Simulation summary

Within LDA, SnGeSe4 in P-3m1 is found to have a volume of the unit cell of 137.3 Å³ and a number of formula units Z of 1. ScInO3 in R-3 was studied in PBE, where its volume of the unit cell (hexagonal axes) equals 376.2 Å³, its number of formula units Z equals 6 and its volume per atom equals 12.54 Å³. In3AlN3Sb in Cm was studied in PBEsol, where its volume of the unit cell equals 280.1 Å³, its number of formula units Z equals 2 and its volume per atom equals 17.50 Å³. BaSr2Hf6N9 in P6_3/mmc was studied in r²SCAN, where its volume of the unit cell (36 atoms) equals 487.4 Å³.